{"compound": "TlBiSTe", "space_group": "R3m", "system": "on the lattice of KBiSTe", "method": "PBEsol", "lowest optical phonon at the zone centre (negative if imaginary) [cm⁻¹]": 39.29}
{"compound": "Ag2 Al2 Ca1", "space_group": "P4/nmm", "method": "r2SCAN", "permittivity at 633 nm (ε1)": -13, "permittivity at 633 nm (ε2)": 13}
{"compound": "Ba1 Se3 Ta1", "space_group": "P2₁/c", "method": "r2SCAN+rVV10", "calculated least direct gap [eV]": 0.91, "calculated band gap with spin-orbit coupling [eV]": 0.81}
{"compound": "Li2 Pu1 Sc1 Se4", "space_group": "P2/m", "method": "r2SCAN", "volume [Å³/atom]": 22.6}
{"compound": "Al1 O3 Si1", "system": "thin film exposing the (10-10) face, about 8 Å thick (on the ordered crystal's own axes), with S for the outermost O", "method": "N12-SX", "electron affinity [eV]": 2.12}
{"compound": "Ba1 Co1 Ir1 O6", "space_group": "P312", "method": "r2SCAN+U", "energy above hull [meV/atom]": 40, "density [g/cm³]": 6.36}
{"compound": "BaNiCuSi", "space_group": "P63mc", "method": "r2SCAN", "electrons per atom (filled shells, Si 3p)": 3.7, "band centre from the Fermi level (filled shells, Si 3p) [eV]": -3.16}
{"compound": "Sb3 Sn1 Zn2", "space_group": "Cc", "system": "Mössbauer signal from 121Sb nuclei", "method": "r2SCAN+rVV10", "mean isomer shift against InSb [mm/s]": -0.12}
{"compound": "Ni1 Si3 Sr1", "space_group": "I4mm", "method": "r2SCAN", "resistivity at 300 K (a) [μΩ cm]": 17, "resistivity at 300 K (c) [μΩ cm]": 32}
{"compound": "Co1 Nb4 Ni1", "space_group": "P4/mcc", "method": "r2SCAN", "remark": "metallic, and in good metals electrons carry most of the heat", "bulk over shear modulus": 3.41, "longitudinal sound speed [km/s]": 5.72, "transverse sound speed [km/s]": 2.63, "mean sound speed [km/s]": 2.96, "Debye temperature [K]": 353, "minimum lattice thermal conductivity [W/(m K)]": 0.98}
{"compound": "C1 In1 Ni1 Rh2", "space_group": "P4/mmm", "method": "r2SCAN", "colour CIELAB (L*)": 74, "colour CIELAB (a*)": -4, "colour CIELAB (b*)": 4, "colour CIELAB (C*)": 6}
{"compound": "NO3Br", "space_group": "P212121", "method": "r2SCAN+rVV10", "electron density of states mass [m_e]": 3.4, "effective density of conduction states at 300 K [per cm³]": 1.5e+20, "distance to the next conduction band [eV]": 0.06, "hole mass [m_e]": 2.1, "hole density of states mass [m_e]": 2.5, "effective density of valence states at 300 K [per cm³]": 9.8e+19}
{"compound": "Al1 Mn1 Pd1 Ru1", "space_group": "F-43m", "system": "Mössbauer signal from 99Ru nuclei", "method": "r2SCAN", "isomer shift against Ru metal (Ru) [mm/s]": -0.45, "quadrupole coupling (Ru) [mm/s]": 0.02, "field gradient Vzz (Ru) [×10²¹ V/m²]": 0.30, "field gradient's asymmetry (Ru)": 0.00}
{"compound": "Al2 Bi1 La1 O6", "space_group": "Imm2", "method": "r2SCAN", "bulk over shear modulus": 1.51, "longitudinal sound speed [km/s]": 6.45, "transverse sound speed [km/s]": 3.83, "mean sound speed [km/s]": 4.24, "Debye temperature [K]": 567, "minimum lattice thermal conductivity [W/(m K)]": 1.6}
{"compound": "Cr1 O1 P1 Si1", "space_group": "P4/nmm", "method": "HSE06", "calculated band gap [eV]": 0.00}
{"compound": "Bi1 Np1 O8 Sc2", "space_group": "Cmmm", "method": "r2SCAN shifted to the HSE06 gap", "calculated onset above band gap [eV]": 0.00, "onset of direct absorption at 10 per μm [eV]": 1.13, "direct absorption at 589 nm [per μm]": 0.00, "efficiency of an ideal solar cell 0.5 μm thick by direct absorption [%]": 27.4}